Simulation summary

compound & symmetry & system & method & result \\
\hline
Cu9Mg8Fe3Sb4O27 & P1 & - & r2SCAN+U & stabilization energy of the most stable spin configuration found, collinear or not, relative to the trial's own configuration 8.8 meV per magnetic atom; frozen-geometry noncollinear (NCL) energy gain 7.9 meV per magnetic atom; spin-spin angle θ_ij of the nearest noncollinear pair 147 degrees; stabilisation energy of non-collinear magnetic order with respect to the lowest-energy collinear order 8.8 meV per magnetic atom; energy lowering from the most stable planar or collinear to a non-coplanar spin structure 0.0 meV per magnetic atom; stabilization energy of the lowest collinear or noncollinear state relative to the ferromagnet 216 meV per magnetic atom \\
tetragonal Hf5SnGe2 & I4/mcm & - & r2SCAN & Re ε_r at 633 nm wavelength 4.8; Im(ε) at 633 nm 16 \\
chalcopyrite AgAlTe2 & - & fluorine replacing tellurium & r2SCAN+rVV10 with HSE06 band edges & ε(+/-) − E_v 0.95 eV; E_c − ε(+/-) 1.16 eV \\
MgV4S8 & F-43m & - & r2SCAN & average QTAIM atomic volume of Mg 6.0 Å³; average QTAIM atomic volume of V 9.2 Å³; average QTAIM atomic volume of S 24.7 Å³ \\
V5WMo2 & Pbam & - & r2SCAN & theoretical E_gap 0.00 eV \\
hexagonal Zr6PtSe2 & P-62m & - & r2SCAN & density of states at the Fermi level 0.41 per eV per atom \\
monoclinic Mg5ZnO6 & C2/m & - & HSE06 & theoretical E_gap 5.50 eV \\
tetragonal Tl2SbOF5 & I4mm & - & r2SCAN+rVV10 & conduction-band effective mass parallel to the ab plane 0.56 m0; electron effective mass along the c axis 1.3 m0 \\